Simulation summary

ScPd6Al5 (space group Cmmm) / r2SCAN / E<sub>hull</sub> 33 meV per atom / cohesive energy per atom 4.79 eV/atom / D(E<sub>F</sub>) 0.34 per eV per atom / γ<sub>band</sub> 9.7 mJ/(mol K²) / volumetric mass density 7.65 g/cc
tetragonal ordered Ta<sub>0.5</sub>Nb<sub>0.5</sub>Mo<sub>3</sub> (space group P4/mmm, tetragonal) / r2SCAN / E<sub>hull</sub> 9 meV per atom / cohesive energy per atom 6.13 eV/atom / D(E<sub>F</sub>) 0.53 per eV per atom / γ<sub>band</sub> 4.96 mJ/(mol K²) / volumetric mass density 10.95 g/cc / E<sub>form</sub> (SOC) -0.107 eV/atom
TiRh2Si (space group I4/mmm) / PBEsol+DMFT / coefficient of the T-linear term in the electronic heat capacity 4.000 mJ/(mol K²)
orthorhombic Ho<sub>3</sub>Co<sub>2</sub>Ge<sub>3</sub> (space group Cmcm, orthorhombic) / r2SCAN / E<sub>hull</sub> 0.0 meV per atom / D(E<sub>F</sub>) 0.32 per eV per atom / γ<sub>band</sub> 6.08 mJ/(mol K²) / volumetric mass density 9.24 g/cc / net magnetic moment excluding 4f moments 0.00 μB per formula unit
monoclinic CoRh<sub>2</sub>Ge<sub>4</sub> (space group C2/m, monoclinic) / r2SCAN / E<sub>hull</sub> 65 meV per atom / cohesive energy per atom 4.73 eV/atom / D(E<sub>F</sub>) 0.36 per eV per atom / γ<sub>band</sub> 5.95 mJ/(mol K²) / volumetric mass density 8.21 g/cc
cubic Pd<sub>2</sub>AgSn (space group Fm-3m, cubic) / PBEsol+DMFT / coefficient of the T-linear term in the electronic heat capacity 3.284 mJ/(mol K²)
tetragonal Ti<sub>4</sub>MoFe<sub>3</sub> (space group P4/mmm, tetragonal) / r2SCAN / E<sub>hull</sub> 55 meV per atom / cohesive energy per atom 4.94 eV/atom / D(E<sub>F</sub>) 0.50 per eV per atom / γ<sub>band</sub> 9.36 mJ/(mol K²) / volumetric mass density 7.01 g/cc
Mn5PdS8 (space group F-43m) / r2SCAN / E<sub>hull</sub> 36 meV per atom / cohesive energy per atom 3.98 eV/atom / D(E<sub>F</sub>) 0.35 per eV per atom / γ<sub>band</sub> 11.6 mJ/(mol K²) / volumetric mass density 4.15 g/cc
MnAl2 (space group P4/mmm) / PBEsol+DMFT / coefficient of the T-linear term in the electronic heat capacity 18.921 mJ/(mol K²)
ZrNi2P2 (space group I4/mmm), +1% biaxial strain in the (100) plane, other dimensions held / PBEsol+DMFT / coefficient of the T-linear term in the electronic heat capacity 4.930 mJ/(mol K²)
AlC (space group R-3m) / PET-MAD, harmonic, at constant volume, on a structure that the potential relaxed and DFT didn't / lattice specific heat C<sub>v</sub> at 298 K (harmonic phonons, ML potential) 32.4 J/(mol K)
tetragonal Pt<sub>2</sub>TiO<sub>6</sub> (space group P4<sub>2</sub>/mnm, tetragonal) / r2SCAN+U, quasi-harmonic to first order, at constant pressure, with the electrons' part, if any / r2SCAN+U isobaric heat capacity at 300 K 161.1 J/(mol K)
CoAl3 (space group P63/mmc), +0.75% uniaxial strain along [0001] / PBEsol+DMFT / coefficient of the T-linear term in the electronic heat capacity 1.924 mJ/(mol K²)
tetragonal Sc<sub>2</sub>RuIr (space group P4/mmm, tetragonal) / PBEsol+DMFT / coefficient of the T-linear term in the electronic heat capacity 4.228 mJ/(mol K²)
Mg2Ga2S5 (space group P-3m1) / r2SCAN+rVV10 / phonon entropy S<sub>ph</sub>(50 K) 17.1 J/(mol K) / phonon entropy S<sub>ph</sub>(100 K) 63.9 J/(mol K) / phonon entropy S<sub>ph</sub>(200 K) 162.0 J/(mol K) / phonon entropy S<sub>ph</sub>(298 K) 236.7 J/(mol K) / phonon entropy S<sub>ph</sub>(600 K) 383.4 J/(mol K) / phonon entropy S<sub>ph</sub>(1000 K) 495.9 J/(mol K)
aluminum silicon oxynitride glass (Al<sub>0.76</sub>Si<sub>0.24</sub>O<sub>0.861</sub>N<sub>0.506</sub>) / r2SCAN+rVV10 (remark: a learned potential made the glass) / S<sub>vib</sub>(300 K) 1.47 k_B per atom / zero-point energy per atom 96.6 meV per atom
tetragonal Rb<sub>2</sub>LuF<sub>4</sub> (space group I4/mmm, tetragonal) / r2SCAN+rVV10 / E<sub>hull</sub> 124 meV per atom / cohesive energy per atom 4.71 eV/atom / D(E<sub>F</sub>) 0.14 per eV per atom / γ<sub>band</sub> 2.38 mJ/(mol K²) / volumetric mass density 3.69 g/cc
Ti3NbZn (space group C2/m) / r2SCAN / E<sub>hull</sub> 49 meV per atom / cohesive energy per atom 4.45 eV/atom / D(E<sub>F</sub>) 0.91 per eV per atom / γ<sub>band</sub> 10.75 mJ/(mol K²) / volumetric mass density 5.97 g/cc
ordered inverse spinel Mg<sub>2</sub>TiO<sub>4</sub> / r2SCAN, quasi-harmonic to first order, at constant pressure, with the electrons' part, if any / r2SCAN isobaric heat capacity at 300 K 128.8 J/(mol K); vs measured: Mg2TiO4 (Fd-3m): heat capacity 30.72 cal/(mol K) (298 K)
Au8Al3 with Ni on 10 of 32 Au sites / r2SCAN (remark: it fails the test of stability) / volumetric change from elements to compound -3.05 % / formation energy -0.2927 eV/atom / ΔE vs. competing phases 0.0631 eV/atom
LaIrSn2 (space group Cmcm) / r2SCAN / E<sub>hull</sub> 13 meV per atom / cohesive energy per atom 5.16 eV/atom / D(E<sub>F</sub>) 0.44 per eV per atom / γ<sub>band</sub> 4.16 mJ/(mol K²) / volumetric mass density 9.41 g/cc / E<sub>form</sub> (SOC) -0.759 eV/atom
orthorhombic WCrNi<sub>6</sub> (space group Pmm2, orthorhombic) / PBEsol+DMFT / coefficient of the T-linear term in the electronic heat capacity 35.176 mJ/(mol K²)
Zr2MoSi2 (space group P4/mbm) / PBEsol+DMFT / coefficient of the T-linear term in the electronic heat capacity 3.880 mJ/(mol K²)
tetragonal ZrRhAu<sub>2</sub> (space group I-4m2, tetragonal) / r2SCAN / E<sub>hull</sub> 11 meV per atom / cohesive energy per atom 5.12 eV/atom / D(E<sub>F</sub>) 0.33 per eV per atom / γ<sub>band</sub> 3.08 mJ/(mol K²) / volumetric mass density 14.34 g/cc / E<sub>form</sub> (SOC) -0.649 eV/atom
CoSn (space group C2/m) / r2SCAN / E<sub>hull</sub> 90 meV per atom / cohesive energy per atom 3.90 eV/atom / D(E<sub>F</sub>) 0.44 per eV per atom / γ<sub>band</sub> 2.06 mJ/(mol K²) / volumetric mass density 8.94 g/cc / E<sub>form</sub> (SOC) 0.092 eV/atom; vs measured: CoSn (P6/mmm): formation enthalpy -0.15 eV/atom (298 K)
triclinic NiPd<sub>2</sub>Sn<sub>8</sub> (space group P-1, triclinic) / r2SCAN / E<sub>hull</sub> 115 meV per atom / cohesive energy per atom 3.65 eV/atom / D(E<sub>F</sub>) 0.48 per eV per atom / γ<sub>band</sub> 12.4 mJ/(mol K²) / volumetric mass density 7.76 g/cc / E<sub>form</sub> (SOC) -0.103 eV/atom
cubic V<sub>6</sub>AlSb (space group Pm-3, cubic) / r2SCAN / E<sub>hull</sub> 62 meV per atom / cohesive energy per atom 4.49 eV/atom / D(E<sub>F</sub>) 1.06 per eV per atom / γ<sub>band</sub> 20.00 mJ/(mol K²) / volumetric mass density 6.61 g/cc / E<sub>form</sub> (SOC) -0.215 eV/atom
In<sub>0.39</sub>Ga<sub>0.3</sub>Zn<sub>0.19</sub>Sn<sub>0.12</sub>O<sub>1.47</sub> glass / r2SCAN+rVV10 (remark: a learned potential made the glass) / S<sub>vib</sub>(300 K) 2.57 k_B per atom / zero-point energy per atom 64.0 meV per atom
orthorhombic RuIr<sub>3</sub> (space group Cmmm, orthorhombic) / PBEsol+DMFT / coefficient of the T-linear term in the electronic heat capacity 8.840 mJ/(mol K²)
RhPt2Zn (space group I4/mmm), (100) surface, 7.7 Å film / PBEsol+DMFT / coefficient of the T-linear term in the electronic heat capacity 11.820 mJ/(mol K²)
MgCr4S8 (space group R-3m) / r2SCAN / E<sub>hull</sub> 96 meV per atom / cohesive energy per atom 4.00 eV/atom / D(E<sub>F</sub>) 0.33 per eV per atom / γ<sub>band</sub> 10.1 mJ/(mol K²) / volumetric mass density 3.41 g/cc
orthorhombic La<sub>2</sub>CuTiS<sub>5</sub> (space group Cmc2<sub>1</sub>, orthorhombic) / r2SCAN / isochoric molar heat capacity at 50 K 53.1 J/(mol K) / isochoric molar heat capacity at 100 K 125.1 J/(mol K) / isochoric molar heat capacity at 200 K 188.1 J/(mol K) / isochoric molar heat capacity at 298 K 206.1 J/(mol K) / isochoric molar heat capacity at 600 K 219.6 J/(mol K) / isochoric molar heat capacity at 1000 K 223.2 J/(mol K)